First-principles data

When antimony replacing germanium in alpha-quartz GeO₂ [P3₁21] is calculated with r2SCAN with HSE06 band edges, the 300 K emission peak width (FWHM) for capture of a VBM hole by the 0 charge state is 0.72 eV.
We ran r2SCAN+rVV10 on C₇H₆S₅ [P1̄] and found that its Bader partial charge averaged over C sites is -0.24 e, its Bader partial charge averaged over H sites is 0.04 e and its Bader partial charge averaged over S sites is 0.29 e.
We ran r2SCAN with HSE06 band edges on silicon replacing vanadium in zircon-type LuVO₄ (remark: further charges may be stable) and found that its E(0/-1) - E_VBM is 1.44 eV and its E_CBM - E(0/-1) is 3.04 eV.
We ran r2SCAN+rVV10 on Ca₃SnBr₈ [R3̄m] and found that its electron occupation of the 5s subshell per tin atom is 2.0, its barycentre of the filled part of the Sn 5s band referenced to the valence band edge E_v is -4.78 eV, its electron occupation of the 5p subshell per tin atom is 1.4, its electron occupation of the 4p subshell per bromine atom is 5.6 and its barycentre of the filled part of the Br 4p band referenced to the valence band edge E_v is -2.29 eV.
We ran DFT (r2SCAN) on YbHgO₂ [R3̄m] and found that its magnetization M is 0.0 Bohr magnetons per atom.
We ran r2SCAN shifted to the HSE06 gap on NdSm₃Cu₂O₈ [P4mm] and found that its refractive index perpendicular to the c axis at 589 nm is 2.59 and its RI at 589 nm (along c) is 1.97.
We ran DFT (r2SCAN) on VNi9Zn2 [P4/mmm] and found that its logarithmic volume derivative of the magnetic moment is 1.36 and its bulk modulus is 207 GPa.
When CuF₃ [Im3̄] is calculated with DFT (r2SCAN), the largest magnetic moment from the spin density integrated over an atomic sphere is 1.11 μB and the total energy of the lowest non-AM ordering minus that of the lowest AM ordering is -66 meV per magnetic atom.